Simulation summary

Mo2Tc (I4/mmm)
functional: r2SCAN+rVV10
unit cell volume: 90.84 Å³
number of formula units Z: 2

Ni<sub>2</sub>Al (I4/mcm, no. 140)
functional: HSE06
unit cell volume: 142.8 Å³
number of atoms in the cell: 12

Ti<sub>2</sub>Mo<sub>2</sub>C<sub>3</sub> (R-3m, no. 166)
functional: r2SCAN+D3(BJ)
unit cell volume (hexagonal axes): 237.4 Å³
number of atoms in the cell: 21

MgCdSn8Te10 (P4/m)
functional: SOGGA
unit cell volume: 592.6 Å³
number of atoms in the cell: 20